Task: estimate the r²SCAN with HSE06 band edges result for a Na-on-Ca antisite defect (NaCa) in Na2Ca3Si6O16 [No. 2] (site 2i at 0.47 0.62 0.62) (remark: further charges may be stable).
Answer: ZPL of the conduction-band-to-defect transition (initial charge state 0) 4.28 eV, dFC (electron capture, initial charge state 0) 1.47 eV, ⟨ħω⟩ (e⁻ capture, initial q = 0) 72 meV, lower bound on the Huang–Rhys factor S for electron capture in charge state 0 20.5, classical barrier for nonradiative electron capture in the 0 charge state 1.33 eV and peak photon energy emitted if electron capture by the 0 charge state is radiative 2.80 eV

Q: What does r²SCAN with HSE06 band edges give for V on Ca's site in Ca3AsN [Pnma] (site 4c at 0.01 0.25 0.04)?
A: The zero-phonon energy for hole capture at a centre of charge +1 is 0.89 eV, the reorganisation energy λ for hole capture by a centre of charge +1 is 0.73 eV, the mean phonon energy Eph for capture of a hole by the +1 charge state is 27 meV, the Huang–Rhys factor (lower bound) for hole capture in the +1 charge state is 26.9 and the classical activation barrier to radiationless hole capture at a centre of charge +1 is 0.01 eV.